Computed values

InAlF4 (C2/c) was studied in DFT-r2SCAN, where its mean Bader basin volume (In) equals 24.7 Å³, its mean Bader basin volume (Al) equals 3.0 Å³ and its mean Bader basin volume (F) equals 13.2 Å³. PuRhIrGe2 (I-4m2) was studied in DFT-r2SCAN, where its mean Bader basin volume (Pu) equals 20.7 Å³, its mean Bader basin volume (Rh) equals 17.5 Å³, its mean Bader basin volume (Ir) equals 20.4 Å³ and its mean Bader basin volume (Ge) equals 15.5 Å³.